r2SCAN predicts that Sr2Ag3Au (Cm) has an ω_p of 4.39 eV, a Fermi velocity v_F (rms) of 7.55 ×10⁵ m/s, a ρλ of 20.0 ×10⁻¹⁶ Ω m², a min. plasma freq. of 3.91 eV, a maximum plasma frequency of 4.87 eV and a ρλ product along the best axis of 16.4 ×10⁻¹⁶ Ω m².